We ran r²SCAN on Mg3HgS4 (P-43m, no. 215) and found that its vibrational free energy at 50 K is 41 meV per atom, its vibrational free energy at 100 K is 37 meV per atom, its vibrational free energy at 200 K is 21 meV per atom, its vibrational free energy at 298 K is -6 meV per atom, its vibrational free energy at 600 K is -127 meV per atom and its vibrational free energy at 1000 K is -346 meV per atom. When the point defect In(Ga) in β-Ga2O3 (C2/m, no. 12) is calculated with HSE (remark: shallow levels aren't counted), the only stable defect charge is 0 e. We ran r²SCAN on Ti2Ir3Pt3 (Pmmm, no. 47) and found that its partial DOS of Ti 3d states at EF per eV and Ti atom is 0.20, its partial DOS of Ir 5d states at EF per eV and Ir atom is 0.56 and its partial DOS of Pt 5d states at EF per eV and Pt atom is 0.37. We ran r²SCAN on NbRh2Au (Pmmn, no. 59) and found that its reflectivity (450 nm) is 59 %, its reflectivity (550 nm) is 57 %, its reflectivity (633 nm) is 58 % and its reflectivity (650 nm) is 58 %. We ran GGA-PBEsol on ScMn2Al5 (I4/mmm, no. 139) and found that its a is 3.923 Å, its lattice parameter c is 15.46 Å, its ρ is 4.045 g/cm^3 and its average distance from each atom to its closest neighbor is 2.584 Å. When Y2CoB6 (Pbam, no. 55) is calculated with r²SCAN, the per-atom electron population of the occupied Y(4d) states is 2.0, the occupied Y 4d band center relative to the Fermi level is -3.78 eV, the per-atom electron population of the occupied Co(3d) states is 7.7, the occupied Co 3d band center relative to the Fermi level is -2.38 eV, the per-atom electron population of the occupied B(2p) states is 2.5 and the occupied B 2p band center relative to the Fermi level is -3.94 eV. We ran r²SCAN on CeVAsO (P4/nmm, no. 129) and found that its N(EF) is 0.56 per eV per atom. When Sr3LaBi3 (R3c, no. 161) is calculated with r2SCAN+rVV10, the calculated bandgap energy is 0.61 eV. We ran r2SCAN with HSE06 band edges on the point defect Al(i) in MgAl2O4 spinel (remark: further charges may be stable) and found that its (1+/0) defect level above the top of the valence band is 7.09 eV and its (1+/0) defect level below the bottom of the conduction band is 0.09 eV. When Ta2BeP (P21/m, no. 11) is calculated with r²SCAN, the interband contribution to ε2 at 3 eV is 15 and the interband contribution to ε2 at 5 eV is 12. When Mn(NH3)2I2 (C2/m, no. 12) is calculated with HSE, the calculated bandgap energy is 4.29 eV. We ran r²SCAN on Y4RhPt3 (Pmm2) and found that its principal EFG component Vzz at the Rh site is -4.06 ×10²¹ V/m² and its ηQ(Rh) is 0.42. We ran r2SCAN+rVV10 on the Sr2CaSbN (001) surface (P4/mmm, no. 123) (outermost layer half a plane of Sr2N, subsurface CaSb) and found that its N surface-atom displacement along the outward normal, referenced to the slab center is -0.21 Å. We ran GW (G₀W₀@HSE06) on CdAuF5 (P-1, no. 2) (biaxially strained by -2.25% in the (001) plane) and found that its calculated minimum direct band gap is 7.132 eV. We ran r2SCAN+SOC on 1T-PtSe2 (P-3m1) (+1.5% shear strain between [11-20] and [0001]) and found that its density of electronic states g(E) within roughly 0.2 eV on either side of the Fermi level is 0.144 states/eV per atom. We ran r²SCAN on La3Ni2O6 (I4/mmm, no. 139) (under 2 GPa pressure) and found that its volumetric change is -1.327 %. We ran r²SCAN on LaCu2Ag (Cmcm, no. 63) and found that its N(EF) is 0.47 per eV per atom. When Y3Ru2Zn9 (Immm, no. 71) is calculated with r²SCAN, the G is 38.6 GPa, the Young's modulus is 102 GPa, the ν is 0.32, the ρ is 7.24 g/cm^3, the bulk modulus is 92.7 GPa and the universal anisotropic index is 1.1. We ran r²SCAN on SrCaAgGa (Amm2, no. 38) and found that its real part of the dielectric function at 633 nm is -8.9 and its ε″(633 nm) is 9.0. We ran r²SCAN on GdNi2Sn (Pmma, no. 51) and found that its ρ is 9.01 g/cm^3, its formation energy ΔEcp relative to the most competing phases is 23 meV per atom, its energy of cohesion is 4.63 eV/atom and its density of states at the Fermi energy is 0.59 per eV per atom. We ran r2SCAN+U on Sr2NiPdO5 (Cmc21, no. 36) and found that its heat of formation is -1.84 eV/atom. When KZnInF6 (P-31c) is calculated with r²SCAN, the density-of-states mass of conduction electrons is 0.64 m0, the effective density of states in the conduction band at 300 K is 1.3e+19 cm⁻³, the energy separation to the next conduction band is 0.55 eV, the effective mass of a hole (m*h) is 31 m0, the mh* (DOS) is 27 m0 and the valence band effective density of states Nv at 300 K is 3.5e+21 cm⁻³. When TiIrGe (P-6m2, no. 187) is calculated with r²SCAN, the magnetic moment per atom is 0.00 μ_B/atom. We ran HSE on C8H9CuF8N4Sb (P4/nmm, no. 129) and found that its largest unsigned sphere-projected magnetic moment among copper sites is 0.72 μ_B.